According to DFT-PBE, CdMn₂S₄ (Fd3̄m, cubic) (remark: not the ground state) has a unit cell volume (56 atoms) of 1134 Å³ and a volume per atom of 20.24 Å³.

At the DFT-PBE level, SrRuO3 (I4/mcm) shows a unit cell volume (Z = 4) of 247.7 Å³ and a volume per atom of 12.39 Å³.

According to DFT-r2SCAN, Os4Ir (I4/m) has a unit cell volume of 140.8 Å³ and a number of formula units Z of 2.

At the MACE-MPA-0 (machine-learned potential) level, ZnCdSn2As4 (I-4) shows a unit cell volume of 444.3 Å³, a number of atoms in the cell of 16 and a volume per atom of 27.77 Å³.